1. WMn₂MgO₆ (space group P2₁/c): r²SCAN+U formation energy from the elements -2.33 eV atom⁻¹
2. Ag₂Ba₂S₃O (space group Fmmm): r2SCAN formation energy from the elements -1.26 eV atom⁻¹
3. MnSeS (space group C2/m): r²SCAN+rVV10 formation energy from the elements -0.73 eV atom⁻¹
4. NiSrP₂ (space group Cmcm): r2SCAN formation energy from the elements -0.86 eV atom⁻¹
5. Zn₄Pt₂La (space group P4₂/mnm): r2SCAN formation energy from the elements -0.74 eV atom⁻¹
6. Zr₅ScCs₂N₈ (space group P3̄m1): r²SCAN+rVV10 formation energy from the elements -1.65 eV atom⁻¹
7. AuAgSe₂ (space group C2/m): RPA@r²SCAN formation energy from the elements -0.06 eV atom⁻¹
8. Mn₃Cr₂SbP₆O₂₄ (space group P1): r²SCAN+U formation energy from the elements -2.25 eV atom⁻¹